Computed values

TlYO2Br2 in P21/m / r2SCAN+rVV10 / cell volume V (Z = 2) 280.6 Å³
C$_{2}$PbZr$_{3}$ MAX phase / r2SCAN / cell volume V (Z = 2) 201.4 Å³
rhombohedral CNTi$_{2}$ in R$\bar{3}$m, #166 / optB86b-vdW / cell volume V (hexagonal axes) 116.8 Å³ / number of formula units Z 3
tetragonal CdSb in P4/mmm, #123 / PBEsol / cell volume V 106.9 Å³ / number of atoms in the cell 4
orthorhombic CuH$_{2}$Rb in Fddd, #70 / r2SCAN / cell volume V (64 atoms) 1117 Å³
tetragonal GeSiTi$_{2}$Y$_{2}$ in P4mm, #99 / PET-OMat-S (machine-learned potential) / cell volume V 124.9 Å³ / number of formula units Z 1 / volume per atom 20.82 Å³
rhombohedral Ge$_{3}$Si$_{5}$ in R3m, #160 / MS-PBEl / cell volume V (hexagonal axes) 507.3 Å³ / number of formula units Z 3 / volume per atom 21.14 Å³
orthorhombic Ge$_{4}$Ta$_{3}$Zr$_{2}$ in Pnma, #62 / r2SCAN / cell volume V (36 atoms) 626.0 Å³ / volume per atom 17.39 Å³
LaBi5O9 in Cm / r2SCAN+rVV10 / cell volume V (Z = 2) 492.0 Å³
rhombohedral AuCuNi$_{4}$Sn$_{2}$ in R$\bar{3}$m, #166 / PET-OMat-S (machine-learned potential) / cell volume V (hexagonal axes) 338.0 Å³ / number of atoms in the cell 24
MgGeN2 in P3m1 / r2SCAN+D3(BJ) / cell volume V (4 atoms) 47.44 Å³
trigonal Nb$_{4}$SSe$_{7}$ in P3m1, #156 / GFN1-xTB (tight binding) / cell volume V 209.9 Å³ / number of formula units Z 1
2H-SSeW / PBE+D3(BJ) / cell volume V (6 atoms) 111.1 Å³
rhombohedral Hg$_{4}$S$_{2}$Te$_{3}$Zn in R3m, #160 / PET-MAD-S 1.6 (machine-learned potential) / cell volume V (hexagonal axes) 906.2 Å³ / number of atoms in the cell 30
cubic AgSc$_{2}$Zn in Fm$\bar{3}$m, #225 / HSE06 / cell volume V (16 atoms) 314.2 Å³
monoclinic Bi$_{3}$Cl$_{3}$Pb$_{2}$Sr$_{2}$ in Cm, #8 / LDA / cell volume V (20 atoms) 626.6 Å³